MnRhNiSn intermetallic in F-43m, no. 216 by GGA-PBEsol → unit cell volume 228.3 Å³, number of formula units Z 4, volume per atom 14.27 Å³